Formula; Space group; Functional; Result
fcc scandium; -; PBE; "volume of the unit cell 98.90 Å³; number of atoms in the cell 4"
As2TeSe2; Pnma; r2SCAN+rVV10; volume of the unit cell (20 atoms) 527.8 Å³
Ti2PtAgAl2; P-6m2; EAM (force field); "volume of the unit cell 102.6 Å³; number of formula units Z 1; volume per atom 17.11 Å³"
CoCu; R-3m; PBEsol; "volume of the unit cell (hexagonal axes, Z = 3) 65.79 Å³; volume per atom 10.97 Å³"
Al16Hf7GeO40; Pmm2; r2SCAN0; volume of the unit cell (64 atoms) 689.9 Å³
LiAuO2; C2/m; r2SCAN; volume of the unit cell (Z = 2) 90.08 Å³
TaNbC2; P-6m2; r2SCAN+SOC; "volume of the unit cell 46.17 Å³; number of formula units Z 1"
orthorhombic CaTiO3; Pnma; HSE06; "volume of the unit cell 221.4 Å³; number of formula units Z 4"
Ga2AlPAs2; P3m1; r2SCAN+D3(BJ); "volume of the unit cell 130.1 Å³; number of atoms in the cell 6"
GeSb2O7; Pnma; r2SCAN+rVV10; "volume of the unit cell 470.0 Å³; number of formula units Z 4"
CuMgGaTe3; C222_1; HSE06; "volume of the unit cell 710.9 Å³; number of formula units Z 4"
BaLa3Sb2Te2; P4/mmm; r2SCAN+rVV10; volume of the unit cell (Z = 1) 289.7 Å³
Sr3HfZr2O9; Cmmm; SevenNet-0 (machine-learned potential); "volume of the unit cell 438.0 Å³; number of atoms in the cell 30; volume per atom 14.60 Å³"
Mo; Im-3m; PBE; volume of the unit cell (2 atoms) 31.59 Å³
Y2MgGa2; P4/mbm; r2SCAN; "volume of the unit cell 233.3 Å³; number of formula units Z 2; volume per atom 23.33 Å³"
ordered Hf0.5Zr0.5O2; I-4m2; vdW-DF-cx; volume of the unit cell (12 atoms) 170.4 Å³